DFT results

r2SCAN+rVV10 gives tetragonal HfCd (P4/nmm) a unit-cell volume (4 atoms) of 83.68 Å³. DFT-r2SCAN predicts that triclinic LaZr9O20 (P1) has a unit-cell volume (Z = 1) of 355.8 Å³. DFT-PBEsol gives Cr4FeGaSi2 (I4/mcm) a unit-cell volume of 373.8 Å³ and a number of atoms in the cell of 32. r2SCAN+rVV10 predicts that tetragonal CaCu4Zn8 (I4/mmm) has a unit-cell volume (26 atoms) of 368.4 Å³. MACE-MPA-0 (machine-learned potential) predicts that monoclinic In3Au2Sb3P2 (C2/m) has a unit-cell volume of 475.3 Å³ and a number of atoms in the cell of 20. DFT (LDA) gives tetragonal FeSnAl (I4mm) a unit-cell volume of 88.91 Å³ and a number of atoms in the cell of 6. DFT-PBEsol predicts that tetragonal PbTi2SnO6 (P4/mmm) has a unit-cell volume (10 atoms) of 119.7 Å³. r2SCAN+U predicts that alpha-CrPO4 has a unit-cell volume (72 atoms) of 853.9 Å³ and a volume per atom of 11.86 Å³. DFT-r2SCAN predicts that orthorhombic InAl2GaP2Bi2 (Amm2) has a unit-cell volume (16 atoms) of 433.8 Å³. HSE03+SOC gives tetragonal Cs2KRbS2 (P-4m2) a unit-cell volume of 248.7 Å³ and a number of formula units Z of 1. DFT-PBEsol gives PtSiS (Pca21) a unit-cell volume (Z = 4) of 191.9 Å³. DFT-PBE gives tetragonal BaAl2ZrO6 (P4/mmm) a unit-cell volume (Z = 1) of 107.9 Å³. DFT-r2SCAN gives triclinic CdIn2SeS3 (P1) a unit-cell volume (Z = 1) of 188.9 Å³. PBE+D3(BJ) predicts that rhombohedral VMn3O8 (R-3m) has a unit-cell volume (hexagonal axes, Z = 3) of 393.9 Å³ and a volume per atom of 10.94 Å³. DFT-HSE06 predicts that triclinic LiBaLaWO6 (P1) has a unit-cell volume (10 atoms) of 130.6 Å³ and a volume per atom of 13.06 Å³. DFT-HSE06 predicts that tetragonal RuPb2 (P4_2/mnm) has a unit-cell volume (6 atoms) of 153.6 Å³.